Calculated properties

[HSE06, with r²SCAN's spin-orbit correction] PtSiS3 in #12, wavelength: 355, thickness: 2000, diameter: 50, bias: 3, gap: HSE06, bands: semilocal, electron mobility: 300 (remark: with an input set by hand): calculated band gap in the photodiode = 2.65 eV
[HSE06, with r²SCAN's spin-orbit correction] RhIrSe3 in #148, wavelength: 850, thickness: 800, diameter: 10, bias: 2.8, gap: HSE06, bands: hse06: calculated band gap in the photodiode = 0.62 eV
[HSE06, with r²SCAN's spin-orbit correction] CdSn2O5 in #63, wavelength: 355, thickness: 2000, diameter: 50, bias: 3, gap: HSE06, bands: semilocal: calculated band gap in the photodiode = 2.14 eV